B6As (R-3m), S replacing As (SAs), in the growth that favours it most | r2SCAN with HSE06 band edges | formation energy (EF = Eg/2) 1.21 eV
InGa3Se4 (Pnma) | r2SCAN+rVV10 | modulus of rigidity (G) 19 GPa | elastic modulus 47 GPa
Fm-3m Ni(100) on I41/amd TiO2(112) | r2SCAN+rVV10 (remark: this method failed a lab check: work of separation) | work of interfacial separation 1.57 J/m^2
YMgPd6 (P4/mmm) | r²SCAN | Y 4d orbital occupancy per atom 2.0 | centre of gravity of the occupied Y 4d states with respect to the Fermi energy -2.76 eV | Pd 4d orbital occupancy per atom 9.4 | centre of gravity of the occupied Pd 4d states with respect to the Fermi energy -2.51 eV
RbCr8O16 (P4/n) | r²SCAN | crystal density 4.49 g cm⁻³ | energy above the convex hull of competing phases 11 meV/atom | cohesive energy 5.18 eV atom⁻¹ | DOS at EF 0.15 per eV per atom
Li2AgAuI4 (I-42m) | r2SCAN+rVV10 | Vzz(Li) 0.015 ×10²¹ V/m² | asymmetry parameter of the electric field gradient at Li 0.00 | Li NQCC (absolute value) 0.015 MHz | highest Li NQR frequency 0.007 MHz | Vzz(Ag) 0.185 ×10²¹ V/m² | asymmetry parameter of the electric field gradient at Ag 0.00
Cu2HgGeSe2S2 (C2), holes | r2SCAN + SOC (remark: The undoped crystal's own electrons and holes change the coefficient by 10 μV/K or more up to 10¹⁹ per cm³ at 300 K, up to 10²⁰ at 600 K and up to 10²⁰ at 900 K, and the second set's often at heavier doping and lower temperature too. Those values, of which some even have their sign reversed, hang on the gap, and on giving electrons and holes the same relaxation time. r2SCAN usually makes a gap too narrow. HSE06 gives these bands a gap of 0.74 eV) | Seebeck coefficient at 600 K and a carrier concentration of 1e+18 cm⁻³ -57 uV/K | Seebeck coefficient at 600 K and a carrier concentration of 1e+19 cm⁻³ 80 uV/K | Seebeck coefficient at 600 K and a carrier concentration of 1e+20 cm⁻³ 258 uV/K | Seebeck coefficient at 600 K and a carrier concentration of 1e+21 cm⁻³ 122 uV/K
Sc2AuAlC (P4/mmm) | r²SCAN | free-carrier plasma frequency 4.55 eV | root-mean-square Fermi velocity 4.89 ×10⁵ m/s | interconnect figure of merit ρλ 12.6 ×10⁻¹⁶ Ω m² | min. plasma freq. 4.52 eV | maximum Drude plasma frequency 4.60 eV | product of bulk resistivity and mean free path (ρ0λ) along the optimal axis 11.3 ×10⁻¹⁶ Ω m²